With r2SCAN meta-GGA, we obtain for Nb3O7Cl (Pnma) a unit cell volume (Z = 4) of 656.9 Å³ and a volume per atom of 14.93 Å³.
With DFT (PBE), we obtain for AlGaP2 (P3m1) a unit cell volume of 166.8 Å³, a number of atoms in the cell of 8 and a volume per atom of 20.86 Å³.
With HSE06+D3, we obtain for Tl2Se (P-3m1) a unit cell volume (3 atoms) of 91.26 Å³.
With r²SCAN+SOC, we obtain for Al2ZnZr (P4/mmm) a unit-cell volume (4 atoms) of 66.82 Å³.
Calculations on tin(IV) sulfide (Pnnm) with vdW-DF2 yield a conventional cell volume of 175.7 Å³, a number of formula units Z of 2 and a volume per atom of 29.29 Å³.
With r²SCAN+rVV10, we obtain for PaHBr2 (P63/mmc) a volume of the conventional unit cell of 185.5 Å³ and a number of atoms in the cell of 8.
Calculations on vacancy-ordered double perovskite cesium hexachlorotellurate with r²SCAN+rVV10 yield a unit cell volume of 1117 Å³ and a number of formula units Z of 4.
With r2SCAN meta-GGA, we obtain for ZnAuSrSi2 (I-4m2) a unit cell volume of 192.6 Å³ and a number of formula units Z of 2.
Calculations on Ni2PtGe4 (R-3m) with DFT-LDA yield a volume of the unit cell (hexagonal axes) of 309.6 Å³ and a number of formula units Z of 3.
Calculations on Zn3HgCdS5 (R3m) with WC yield a cell volume V (hexagonal axes, 30 atoms) of 652.6 Å³.
With r2SCAN meta-GGA, we obtain for GaAuPd2 (P4/mmm) a conventional cell volume of 61.00 Å³, a number of atoms in the cell of 4 and a volume per atom of 15.25 Å³.
Calculations on Sn2Ti5Zr (Pmm2) with DFT (PBEsol) yield a cell volume of 145.4 Å³ and a number of formula units Z of 1.